Computed values

Calculations on the Ca_Lu defect in Fr3Lu(PO4)2 in P-3m1 with r2SCAN with HSE06 band edges (remark: further charges may be stable) yield a unpaired electrons (charge 0) of 1 and a unpaired electrons (charge -1) of 0.00.

With r2SCAN with HSE06 band edges, we obtain for the N_O defect in Sr4AlNbO8 in P21/c (Wyckoff position 4e at (0.05, 0.71, 0.87)) a unpaired electrons (charge +2) of 1, a unpaired electrons (charge 0) of 1 and a unpaired electrons (charge -1) of 0.00.

With r2SCAN+rVV10 with HSE06 band edges, we obtain for interstitial H in NaInSnS4 in I-4 a unpaired electrons (charge +1) of 0.00, a unpaired electrons (charge 0) of 1 and a unpaired electrons (charge -1) of 0.00.

With r2SCAN with HSE06 band edges, we obtain for the O_S defect in SrS3 in P-421m (Wyckoff position 4e at (0.18, 0.68, 0.47)) (remark: further charges may be stable) a unpaired electrons (charge +1) of 1 and a unpaired electrons (charge 0) of 0.00.

With r2SCAN with HSE06 band edges, we obtain for the Mn_Sn defect in Be2SnGeP4 in I-4 a unpaired electrons (charge +1) of 2, a unpaired electrons (charge 0) of 3, a unpaired electrons (charge -1) of 4 and a unpaired electrons (charge -2) of 5.

With r2SCAN with HSE06 band edges, we obtain for the Cs_i defect in CsCdP3O9 in Pnma (remark: further charges may be stable) a unpaired electrons (charge +1) of 0.00 and a unpaired electrons (charge 0) of 1.